ZnCuO2 (space group P4/mmm)
functional: rVV10
DOS within ~0.4 eV of EF: 0.392 states/eV per atom
highest Gamma-point phonon wavenumber of the calculated cell: 432.1 cm-1
formation energy referenced to the Fm-3m phases of ZnO and CuO: -0.862 meV per atom

MgLaSn2 (space group I-42m), Y substituting for La (12-fold site), 1 in 8
functional: HISS
DOS within ~0.4 eV of EF: 0.198 states/eV per atom

HfFe2Pd9 (space group P4/mmm, #123), +2% biaxial strain in the (110) plane, other dimensions held
functional: HSE12s
DOS within ~0.4 eV of EF: 0.305 states/eV per atom
spin polarization ratio near the Fermi energy: -18.75 %
maximum spin magnetic moment on a single atom: 4.102 μB

Hf4FePt (space group P4/mcc, #124)
functional: r²SCAN+rVV10
DOS within ~0.4 eV of EF: 0.936 states/eV per atom

Ca2Cu3Ga (space group P63/mmc), neutral Ca vacancy, 36-atom cell
functional: r²SCAN+SOC
DOS within ~0.4 eV of EF: 0.440 states/eV per atom

Lu2CuO4 (space group Cmce, #64)
functional: DFT-PBEsol
DOS within ~0.4 eV of EF: 0.160 states/eV per atom

Ti3Ru4Al (space group Pmmm, #47), Ru-site Pt (next to 4 Al and 4 Ti), 1 in 16
functional: DFT-HSE06
DOS within ~0.4 eV of EF: 0.175 states/eV per atom

Pb3Fe2O4Cl2 (space group I4/mmm, #139)
functional: DFT (LDA)
DOS within ~0.4 eV of EF: 0.480 states/eV per atom
spin polarization ratio near the Fermi energy: -74.34 %
maximum spin magnetic moment on a single atom: 3.035 μB

ordered SnW0.5Mo0.5Se4 (space group P3m1, #156), on the lattice of Sn2WMoS8
functional: rVV10
DOS within ~0.4 eV of EF: 0.352 states/eV per atom

Mg6VCrO8 (space group P4/mmm), neutral Mg vacancy (site 1 of 3), 32-atom cell
functional: r²SCAN-L
DOS within ~0.4 eV of EF: 0.164 states/eV per atom
spin polarization ratio near the Fermi energy: -47.71 %
total magnetic moment per cell: 1.092 μB
maximum spin magnetic moment on a single atom: 3.040 μB

ScZrRuCo (space group P4mm, #99)
functional: DFT-PBEsol
DOS within ~0.4 eV of EF: 0.491 states/eV per atom

TaIrGe (space group P-42m)
functional: r²SCAN+D3(BJ)
DOS within ~0.4 eV of EF: 0.167 states/eV per atom

Au2ZnIn3 (space group Pn-3m, #224), on the lattice of Au2Al3Zn
functional: rSCAN
remark: doubtful
DOS within ~0.4 eV of EF: 0.313 states/eV per atom

InBi (space group Cmce)
functional: HLE17
DOS within ~0.4 eV of EF: 0.559 states/eV per atom

Zr4Bi2Sb (space group I-42d, #122)
functional: DFT-HSE06
DOS within ~0.4 eV of EF: 0.561 states/eV per atom

Pd6CuIn5 (space group C2/m), neutral In vacancy (site 1 of 3), 24-atom cell
functional: BEEF-vdW
DOS within ~0.4 eV of EF: 0.386 states/eV per atom

Ti7Pb4 (space group R-3m, #166)
functional: DFT-r2SCAN
DOS within ~0.4 eV of EF: 1.006 states/eV per atom

PtAgCu6 (space group P4/mmm), neutral Cu vacancy (next to 4 Ag and 8 Cu), 32-atom cell
functional: r²SCAN+SOC
DOS within ~0.4 eV of EF: 0.293 states/eV per atom

Ni2Au3CuSn6 (space group P-31m, #162), P-31m order with 67% unlike pairs
functional: TASK
DOS within ~0.4 eV of EF: 0.359 states/eV per atom

VCrW6 (space group Pmmm), 1 + 1 superlattice
functional: OFR2
DOS within ~0.4 eV of EF: 0.479 states/eV per atom

Ta8Zn (space group I4/mmm, #139)
functional: SOGGA
DOS within ~0.4 eV of EF: 0.947 states/eV per atom

Mo4Co2CuNi (space group Pmm2, #25), 1 + 1 superlattice
functional: DFT-r2SCAN
DOS within ~0.4 eV of EF: 0.782 states/eV per atom

Cu2GaFeS4 (space group C2, #5)
functional: DFT-r2SCAN
DOS within ~0.4 eV of EF: 0.307 states/eV per atom
spin polarization ratio near the Fermi energy: -25.63 %
maximum spin magnetic moment on a single atom: 3.613 μB

Rb2NbF4 (space group Fmmm, #69)
functional: r²SCAN+D3(BJ)
DOS within ~0.4 eV of EF: 0.747 states/eV per atom